Calculated properties

Crystal	Symmetry	System	Theory	Mean atomic volume [A^3/atom]
trigonal HfZr2S2Se4	P3m1	ε_biax = -1.5% in the (0001) plane	PET-OMAD-S+D3(BJ) (machine-learned potential)	21
rhombohedral BaPbIn2I6	R3	-	r2SCAN+rVV10	47
Sr2MgNpO6	P21/c	-	r2SCAN+U	14
BaCoCr2O8	C2/m	-	r2SCAN+U	15
triclinic Bi3TaO7	P-1	-	r²SCAN	15
monoclinic Rb2BaZn2S4	C2/m	-	r2SCAN+rVV10	28
trigonal Sr2SeI2	P-3m1	-	vdW-DF2	42
trigonal Ba3Mn2FeO9	P3m1	ε_biax = -1.5% in the (0001) plane	r²SCAN	12
MnCo3Al2	P4/mmm	-	PBEsol	11
monoclinic Pb2CdO2Cl2	C2/m	-	r2SCAN+rVV10	21
Zn3CdSe4	Amm2	-	Stillinger-Weber (force field)	26
orthorhombic Nb2CSi	Pmm2	-	r²SCAN	15
tetragonal Mg9PtAu8Sn5Ge4	I-4m2	-	r²SCAN	21
Sr2GeS4	P21/m	-	PBEsol	24
rhombohedral Cd4SSeTe2	R3m	ε_biax = -0.5% in the (0001) plane	PBEsol	30
tetragonal CaCu2Ag2	I4/mmm	-	r²SCAN	19